Calculated properties

Task: estimate the HSE06+D3(BJ) result for NbVBr6 [P-31m, #162].
Answer: calculated band gap 1.2 eV